Simulation summary

According to r2SCAN+U+rVV10, MnHBr4 (P-1) has a magnitude of CQ(H) of 0.084 MHz and a highest nuclear quadrupole resonance frequency of hydrogen of 0.063 MHz.

At the r2SCAN+rVV10 level, Rb4BeAs2 (R-3m) shows a magnitude of CQ(As) of 30.2 MHz and a highest nuclear quadrupole resonance frequency of arsenic of 15.1 MHz.

According to r2SCAN, Sc4BiS2 (Cmcm) has a magnitude of CQ(S) of 2.76 MHz and a highest nuclear quadrupole resonance frequency of sulfur of 1.56 MHz.

At the r2SCAN level, NaSbSeS (R3m) shows a magnitude of CQ(S) of 1.47 MHz and a highest nuclear quadrupole resonance frequency of sulfur of 0.733 MHz.

At the r2SCAN+rVV10 level, RbLi2CuSe2 (I4/mmm) shows a magnitude of CQ(Li) of 0.045 MHz, a highest nuclear quadrupole resonance frequency of lithium of 0.022 MHz, a principal component of the electric field gradient at the copper site of -11.9 ×10²¹ V/m², a copper electric field gradient (EFG) asymmetry parameter of 0.00, a magnitude of CQ(Cu) of 63.4 MHz and a highest nuclear quadrupole resonance frequency of copper of 31.7 MHz.

At the r2SCAN+rVV10 level, Sr2CaBiN (P4/mmm) shows a magnitude of CQ(Ca) of 10.2 MHz, a highest nuclear quadrupole resonance frequency of calcium of 2.18 MHz, a principal component of the electric field gradient at the bismuth site of -20.0 ×10²¹ V/m², a bismuth electric field gradient (EFG) asymmetry parameter of 0.00, a magnitude of CQ(Bi) of 204 MHz and a highest nuclear quadrupole resonance frequency of bismuth of 34.0 MHz.

According to r2SCAN+rVV10, Cs3NaZn2Cl8 (P-3m1) has a magnitude of CQ(Zn) of 10.5 MHz and a highest nuclear quadrupole resonance frequency of zinc of 3.14 MHz.

At the r2SCAN+rVV10 level, Y6BiAs2Te3 (C2/m) shows a magnitude of CQ(As) of 9.85 MHz and a highest nuclear quadrupole resonance frequency of arsenic of 5.13 MHz.

At the r2SCAN+rVV10 level, Ni(C2H8N2)(C2O4) (C2/m) shows a magnitude of CQ(Ni) of 21.4 MHz, a highest nuclear quadrupole resonance frequency of nickel of 10.7 MHz, a principal component of the electric field gradient at the oxygen site of -10.7 ×10²¹ V/m², an oxygen electric field gradient (EFG) asymmetry parameter of 0.67, a magnitude of CQ(O) of 6.64 MHz and a highest nuclear quadrupole resonance frequency of oxygen of 1.85 MHz.

At the r2SCAN level, ZnIn2TiO6 (R3) shows a magnitude of CQ(Ti) of 15.2 MHz and a highest nuclear quadrupole resonance frequency of titanium of 3.25 MHz.

According to r2SCAN, Sc2CuAl (P4/mmm) has a magnitude of CQ(Cu) of 3.83 MHz, a highest nuclear quadrupole resonance frequency of copper of 1.92 MHz, a principal component of the electric field gradient at the aluminum site of -1.44 ×10²¹ V/m², an aluminum electric field gradient (EFG) asymmetry parameter of 0.00, a magnitude of CQ(Al) of 5.09 MHz and a highest nuclear quadrupole resonance frequency of aluminum of 1.53 MHz.

According to r2SCAN, SrCaGeS4 (P21/m) has a magnitude of CQ(Ca) of 1.95 MHz, a highest nuclear quadrupole resonance frequency of calcium of 0.387 MHz, a principal component of the electric field gradient at the germanium site of -1.38 ×10²¹ V/m², a germanium electric field gradient (EFG) asymmetry parameter of 0.28, a magnitude of CQ(Ge) of 6.52 MHz and a highest nuclear quadrupole resonance frequency of germanium of 1.08 MHz.